Computed values

[r²SCAN] TmMn2 (10-10) (P63/mmc, no. 194), Tm2Mn termination above Mn: outward displacement of the outermost Mn atoms relative to the slab centre = -0.05 Å, outward displacement of the outermost Tm atoms relative to the slab centre = -0.02 Å